{"formula": "Sn2ZnSe3", "sg": "I4/mmm", "xc": "PBE", "cell volume (12 atoms) [Å³]": 310.6, "volume per atom [Å³]": 25.89}
{"formula": "Al2 Ga2 In1 Sb5", "sg": "Imm2, No. 44", "xc": "PBEsol", "cell volume [Å³]": 600.7, "number of atoms in the cell": 20, "volume per atom [Å³]": 30.03}
{"formula": "Ba1 Pb3", "sg": "R-3m, No. 166", "xc": "PBEsol", "cell volume (hexagonal axes, Z = 9) [Å³]": 1168}
{"formula": "W", "sg": "Im-3m", "xc": "r²SCAN", "cell volume (2 atoms) [Å³]": 31.81}
{"formula": "Bi2 La5 Sb2", "sg": "C2/m, No. 12", "xc": "r2SCAN+rVV10", "cell volume [Å³]": 686.5, "number of atoms in the cell": 18, "volume per atom [Å³]": 38.14}
{"formula": "Mg6ZnO7", "sg": "I4/mmm", "xc": "PET-OMAD-S (machine-learned potential)", "cell volume [Å³]": 264.1, "number of formula units Z": 2}
{"formula": "Cl2 K1 Rb1", "sg": "R-3m, No. 166", "xc": "r²SCAN", "cell volume (hexagonal axes) [Å³]": 402.4, "number of formula units Z": 3}
{"formula": "Ni3 Pd1", "sg": "I4/mmm, No. 139", "xc": "r²SCAN", "cell volume [Å³]": 93.91, "number of atoms in the cell": 8}